Simulation summary

* Hf2TiN3 in I4/mmm, tetragonal, (001) face: PET-MAD, on structures that it relaxed and DFT didn't (remark: on (001), O next to Hf, H to N) energy of H2O's fragments side by side by a learned potential, which relaxed the structures -0.21 eV